DFT results

r2SCAN + spin-orbit coupling gives electrons in BaCaSn (Pnma) (remark: The undoped crystal's own electrons and holes change the coefficient by 10 μV/K or more up to 10¹⁸ per cm³ at 600 K and up to 10¹⁹ at 900 K, and the second set's often at heavier doping and lower temperature too. Those values hang on the gap, and on giving electrons and holes the same relaxation time. r2SCAN usually makes a gap too narrow. HSE06 gives these bands a gap of 0.57 eV) a maximum PF/τ at 900 K of 20 ×10¹⁰ W/(m K² s).
r2SCAN + spin-orbit coupling gives holes in Ta3S5 (P1) (remark: The undoped crystal's own electrons and holes change the coefficient by 10 μV/K or more up to 10²⁰ per cm³ at 300 K, up to 10²⁰ at 600 K and up to 10²⁰ at 900 K, and the second set's often at heavier doping and lower temperature too. Those values hang on the overlap, and on giving electrons and holes the same relaxation time. r2SCAN can close a real gap. HSE06 gives these bands no gap) a maximum PF/τ at room temperature of 4.0 ×10¹⁰ W/(m K² s), a maximum PF/τ at 600 K of 12 ×10¹⁰ W/(m K² s) and a maximum PF/τ at 900 K of 19 ×10¹⁰ W/(m K² s).
r2SCAN + spin-orbit coupling predicts that holes in CuGa5S8 (P-42m) has a maximum PF/τ at room temperature of 16 ×10¹⁰ W/(m K² s), a maximum PF/τ at 600 K of 29 ×10¹⁰ W/(m K² s) and a maximum PF/τ at 900 K of 32 ×10¹⁰ W/(m K² s).
r2SCAN + spin-orbit coupling predicts that electrons in La2Ti2O5Se2 (C2/m) (remark: The undoped crystal's own electrons and holes change the coefficient by 10 μV/K or more up to 10¹⁹ per cm³ at 900 K, and the second set's often at heavier doping and lower temperature too. Those values hang on the gap, and on giving electrons and holes the same relaxation time. r2SCAN usually makes a gap too narrow. HSE06 gives these bands a gap of 1.50 eV) has a maximum PF/τ at room temperature of 5.2 ×10¹⁰ W/(m K² s) and a maximum PF/τ at 900 K of 24 ×10¹⁰ W/(m K² s).
HSE06 + spin-orbit coupling predicts that holes in monoclinic yttrium borate has a maximum PF/τ at room temperature of 17 ×10¹⁰ W/(m K² s) and a maximum PF/τ at 600 K of 24 ×10¹⁰ W/(m K² s).
r2SCAN + spin-orbit coupling predicts that holes in Li2ZnSn (Fm-3m) (remark: The undoped crystal's own electrons and holes change the coefficient by 10 μV/K or more up to 10²¹ per cm³ at 300 K, up to 10²¹ at 600 K and up to 10²¹ at 900 K, and the second set's often at heavier doping and lower temperature too. Those values hang on the overlap, and on giving electrons and holes the same relaxation time. r2SCAN can close a real gap. HSE06 gives these bands no gap) has a maximum PF/τ at room temperature of 1.1 ×10¹⁰ W/(m K² s), a maximum PF/τ at 600 K of 3.0 ×10¹⁰ W/(m K² s) and a maximum PF/τ at 900 K of 5.3 ×10¹⁰ W/(m K² s).
HSE06 + spin-orbit coupling predicts that electrons in ScGe2TaO8 (I-4m2) has a maximum PF/τ at room temperature of 12 ×10¹⁰ W/(m K² s), a maximum PF/τ at 600 K of 26 ×10¹⁰ W/(m K² s) and a maximum PF/τ at 900 K of 33 ×10¹⁰ W/(m K² s).
r2SCAN + spin-orbit coupling predicts that holes in ordered SnTe0.2Se0.8 (C2/m) (remark: The undoped crystal's own electrons and holes change the coefficient by 10 μV/K or more up to 10¹⁸ per cm³ at 300 K, up to 10¹⁹ at 600 K and up to 10²⁰ at 900 K, and the second set's often at heavier doping and lower temperature too. Those values, of which some even have their sign reversed, hang on the gap, and on giving electrons and holes the same relaxation time. r2SCAN usually makes a gap too narrow. HSE06 gives these bands a gap of 0.14 eV) has a maximum PF/τ at room temperature of 25 ×10¹⁰ W/(m K² s), a maximum PF/τ at 600 K of 67 ×10¹⁰ W/(m K² s) and a maximum PF/τ at 900 K of 110 ×10¹⁰ W/(m K² s).